When monoclinic Mg$_{16}$AgAl$_{12}$ (space group No. 8) is calculated with r2SCAN, the elastic constant (C11) is 106 GPa, the elastic constant (C12) is 30.5 GPa, the elastic constant (C13) is 28.3 GPa, the elastic constant (C22) is 89.3 GPa, the elastic constant (C23) is 46.6 GPa and the elastic constant (C33) is 87.7 GPa.
When CoP2O7 (space group P-1) is calculated with r²SCAN+U, the elastic constant (C24) is 16.5 GPa, the elastic constant (C25) is -8.5 GPa, the elastic constant (C26) is 16.8 GPa, the elastic constant (C34) is -7.0 GPa, the elastic constant (C35) is 7.7 GPa and the elastic constant (C36) is -7.8 GPa.
When LaMg2Pd (space group Cmcm) is calculated with r2SCAN, the elastic constant (C11) is 76.5 GPa, the elastic constant (C12) is 42.7 GPa, the elastic constant (C13) is 52.2 GPa, the elastic constant (C22) is 102 GPa, the elastic constant (C23) is 32.2 GPa and the elastic constant (C33) is 75.3 GPa.
When orthorhombic Ba$_6$Sr$_5$Ca (space group No. 71) is calculated with r2SCAN, the elastic constant (C44) is 11.1 GPa, the elastic constant (C55) is 4.4 GPa and the elastic constant (C66) is 11.2 GPa.
When rhombohedral Zn$_4$Se$_3$S (space group No. 160) is calculated with r2SCAN, the elastic constant (C11) is 117 GPa, the elastic constant (C12) is 46.9 GPa, the elastic constant (C13) is 39.3 GPa, the elastic constant (C33) is 127 GPa, the elastic constant (C44) is 27.2 GPa and the elastic constant (C14) is 11.2 GPa.
We ran r2SCAN on trigonal SrZrPt$_2$Ga$_2$ (space group No. 164) and found that its elastic constant (C11) is 181 GPa, its elastic constant (C12) is 101 GPa, its elastic constant (C13) is 50.7 GPa, its elastic constant (C33) is 105 GPa, its elastic constant (C44) is 25.4 GPa and its elastic constant (C14) is 2.7 GPa.
When monoclinic Hf$_3$Pd$_2$Al$_4$ (space group No. 12) is calculated with r2SCAN, the elastic constant (C44) is 75.9 GPa, the elastic constant (C55) is 59.6 GPa, the elastic constant (C66) is 76.4 GPa, the elastic constant (C15) is -10.3 GPa, the elastic constant (C25) is -0.9 GPa and the elastic constant (C35) is -11.6 GPa.
When YRhO3 (space group Cmcm) is calculated with r2SCAN, the elastic constant (C11) is 431 GPa, the elastic constant (C12) is 133 GPa, the elastic constant (C13) is 111 GPa, the elastic constant (C22) is 297 GPa, the elastic constant (C23) is 173 GPa and the elastic constant (C33) is 390 GPa.
We ran r2SCAN on tetragonal TiNi$_{12}$Ge$_3$ (space group No. 123) and found that its elastic constant (C11) is 300 GPa, its elastic constant (C12) is 170 GPa, its elastic constant (C13) is 174 GPa, its elastic constant (C33) is 295 GPa, its elastic constant (C44) is 126 GPa and its elastic constant (C66) is 124 GPa.
We ran r2SCAN on La2Pd2Au3 (space group C2/m) and found that its elastic constant (C11) is 142 GPa, its elastic constant (C12) is 83.2 GPa, its elastic constant (C13) is 76.7 GPa, its elastic constant (C22) is 137 GPa, its elastic constant (C23) is 99.2 GPa and its elastic constant (C33) is 121 GPa.
When orthorhombic Y$_3$RuPt$_2$InSn$_2$ (space group No. 38) is calculated with r2SCAN, the elastic constant (C11) is 123 GPa, the elastic constant (C12) is 100 GPa, the elastic constant (C13) is 97.5 GPa, the elastic constant (C22) is 175 GPa, the elastic constant (C23) is 79.9 GPa and the elastic constant (C33) is 180 GPa.
When monoclinic K$_2$Cd$_2$TeO$_6$ (space group No. 12) is calculated with r2SCAN, the elastic constant (C11) is 158 GPa, the elastic constant (C12) is 80.1 GPa, the elastic constant (C13) is 24.9 GPa, the elastic constant (C22) is 177 GPa, the elastic constant (C23) is 23.1 GPa and the elastic constant (C33) is 99.4 GPa.